DFT results

Compound, Symmetry, Theory, Formation energy [eV/atom]
LuO2Y, "R-3m, rhombohedral", DFT (r2SCAN), -3.2